formula; space group; method; remark; maximum zone-center phonon frequency (no LO-TO splitting) [1/cm]
W2TiO6; P-6m2; rVV10; without LO-TO splitting; 714